Computed values

At the MS2 level, PtSnS4 [C2/m, no. 12] shows an electron band mass of 0.42 m_e. At the mBJ level, Li3PSe2S2 [P-42m] (2 + 2 superlattice) shows an electron band mass of 1.45 m_e.